Calculated properties

Crystal	Space group	Method	E_form [eV atom⁻¹]
RbNaV₂O₆ (rubidium sodium vanadium oxide)	#15	r²SCAN	-2.53
Er₃Rh₅Al₂ intermetallic	#166	r²SCAN	-0.98